crystal; symmetry; method; unit cell volume [Å³]; number of formula units Z
PdNi3Ge2Si2; Pm, no. 6; PET-MAD-S 1.6 (machine-learned potential); 106.9; 1